Within r2SCAN+D4, YLF (yttrium lithium fluoride) is found to have a unit cell volume (24 atoms) of 283.7 Å³.